DFT results

Within vdW-DF-cx, Mg4Co3RhSi2 (space group Amm2) (remark: doubtful: it includes the strain energy of another functional's geometry) is found to have an excess enthalpy over a mechanical mixture of P4/mbm Mg2Co2Si and P4/mbm Mg2Rh2Si of 6.671 meV per atom.